Computed values

PBEsol gives PbB2SiO6 (space group R-3) a cell volume V (hexagonal axes, Z = 3) of 311.0 Å³.
EAM (force field) predicts that Mo1 Pt1 (space group Pmma, #51) has a cell volume V of 63.81 Å³, a number of atoms in the cell of 4 and a volume per atom of 15.95 Å³.
PBEsol predicts that Ti2Ag (space group I4/mmm) has a cell volume V (Z = 2) of 99.48 Å³.
r2SCAN+rVV10 gives P2 Ru1 Ti1 (space group P21/m, #11) a cell volume V of 116.3 Å³ and a number of atoms in the cell of 8.
r2SCAN+rVV10 predicts that Cu1 Se2 Tl1 (space group P-4m2, #115) has a cell volume V (4 atoms) of 101.2 Å³ and a volume per atom of 25.30 Å³.
r2SCAN predicts that LuRe2B2C (space group I4/mmm) has a cell volume V of 151.4 Å³ and a number of formula units Z of 2.
PET-OMat-S (machine-learned potential) gives Ag1 In1 Mn1 Te3 (space group P1, #1) a cell volume V (6 atoms) of 202.7 Å³.
r2SCAN gives Y5Ga3 (space group C2/m) a cell volume V of 839.4 Å³ and a number of formula units Z of 4.
PBE predicts that Ga3P2As (space group P3m1) has a cell volume V of 133.0 Å³ and a number of formula units Z of 1.
r2SCAN+U predicts that NaFe2Mo2O8(OH)·H2O (space group Cm) has a cell volume V (Z = 2) of 415.8 Å³.
PBE gives Mg2CaHgO4 (space group R3m) a cell volume V (hexagonal axes, Z = 3) of 289.2 Å³.
LAK predicts that hafnium(IV) silicate (space group P-3m1, #164) has a cell volume V of 266.0 Å³ and a number of atoms in the cell of 12.
HSE06 predicts that Nb3 W2 (space group R-3m, #166) has a cell volume V (hexagonal axes, Z = 3) of 253.3 Å³.
B3LYP predicts that O8 Sn1 Ti3 (space group C2/m, #12) has a cell volume V (48 atoms) of 641.8 Å³ and a volume per atom of 13.37 Å³.
vdW-DF-cx gives Ca1 Cu5 (space group P6/mmm, #191) a cell volume V of 88.14 Å³, a number of atoms in the cell of 6 and a volume per atom of 14.69 Å³.
r2SCAN+rVV10 gives Se5 Sr1 Zn4 (space group P213, #198) a cell volume V of 948.8 Å³ and a number of formula units Z of 4.